DFT results

Q: What does r²SCAN give for rhombohedral LaY3Au4 in R-3m?
A: The hull distance is 59 meV/atom, the E_coh per atom is 4.63 eV per atom, the DOS at EF is 0.52 per eV per atom, the unrenormalised electronic heat capacity coefficient is 9.76 mJ/(mol K²), the volumetric mass density is 10.27 g/cc and the formation energy with SOC is -0.911 eV per atom.

Task: estimate the r²SCAN result for tetragonal Y2Au3ZnAl4 in P-4m2.
Answer: hull distance 0.0 meV/atom, E_coh per atom 4.16 eV per atom, DOS at EF 0.38 per eV per atom, unrenormalised electronic heat capacity coefficient 8.9 mJ/(mol K²), volumetric mass density 8.15 g/cc and formation energy with SOC -0.755 eV per atom

Q: What does r²SCAN give for rhombohedral Sr3Au4 in R-3?
A: The hull distance is 21 meV/atom, the E_coh per atom is 3.52 eV per atom, the DOS at EF is 0.41 per eV per atom, the unrenormalised electronic heat capacity coefficient is 6.79 mJ/(mol K²), the volumetric mass density is 9.28 g/cc and the formation energy with SOC is -0.771 eV per atom.

Q: What does r²SCAN give for orthorhombic Ti5Ga2Te2 in Cmce?
A: The hull distance is 26 meV/atom, the E_coh per atom is 4.36 eV per atom, the DOS at EF is 0.43 per eV per atom, the unrenormalised electronic heat capacity coefficient is 9.00 mJ/(mol K²), the volumetric mass density is 6.39 g/cc and the formation energy with SOC is -0.622 eV per atom.